Calculated properties

With DFT-r2SCAN, we obtain for Ba3RuN3 (Cmcm, No. 63) a total spin moment of 0.00 μB/formula unit. With r²SCAN+rVV10, we obtain for Na2ZnGe (Cmcm, No. 63) a magnetic moment of 0.00 μB per formula unit. Calculations on La2BiV3O12 (C2/c) with DFT-r2SCAN yield a total magnetic moment per formula unit of 0.00 μB. Calculations on Cr2SnSe5 (C2/m, No. 12) with r²SCAN+rVV10 yield a total magnetic moment per formula unit of 0.00 μB. Calculations on LiOsIr2 (Imm2, No. 44) with DFT-r2SCAN yield a net moment per formula unit of 0.00 μB. With DFT-r2SCAN, we obtain for Al5O8 (P63mc) (remark: the magnetic order is undecided) a net magnetic moment per f.u. of 1.00 μ_B. Calculations on Ba4Ag3Zn (Pmm2, No. 25) with r²SCAN+rVV10 yield a total magnetic moment of 0.00 μB per formula unit. With DFT-r2SCAN, we obtain for CaY2NS2 (P-3m1, No. 164) a magnetic moment per formula unit of 0.00 μB. Calculations on Co4HfAl3 (Im-3m) with DFT-PBE (remark: another spin order may be lower) yield a net magnetic moment of 0.90 μB/formula unit. Calculations on MgCd2Pr (Fm-3m, No. 225) with DFT-PBE (remark: another spin order may be lower) yield a net magnetic moment per f.u. of 2.39 μ_B. Calculations on Gd3Sb5O12 (I-43m, No. 217) with DFT-r2SCAN (remark: the magnetic order is undecided) yield a magnetic moment of 7.0 μB per formula unit. Calculations on CoGa2S4 (I-4, No. 82) with r²SCAN+rVV10 yield a total magnetic moment per formula unit of 0.00 μB. Calculations on TiO2 (P-3m1, No. 164) with r²SCAN+U yield a magnetic moment of 0.00 μB/formula unit. With r²SCAN+rVV10, we obtain for Cs3Cu2O4 (Cmcm, No. 63) a total magnetic moment of 0.00 μB per formula unit. With DFT-r2SCAN, we obtain for U3P2S (P-3m1, No. 164) a total magnetic moment of 8.11 μB/formula unit. With DFT-r2SCAN, we obtain for Ti6C2O (C2/m, No. 12) a magnetic moment of 0.00 μB per formula unit.